Crystal  Space group  Case  Theory  Result
K3Sc(BO3)2  P-3m1  gap: own, wavelength: 589, thickness: 500  r2SCAN  calculated absorption onset offset E_onset − Eg 1.24 eV; calculated Kane parameter Ep for the transition across the lowest direct bandgap 0.00 eV; index of refraction n for 589 nm light 1.62; optical birefringence at 589 nm 0.045
indium titanium oxide (In2Ti2O7)  C2/m  gap: HSE06, wavelength: 589, thickness: 500  an independent-particle absorption spectrum (r2SCAN, shifted to HSE06's gap)  calculated absorption onset offset E_onset − Eg 0.09 eV; index of refraction n for 589 nm light 2.02; optical birefringence at 589 nm 0.066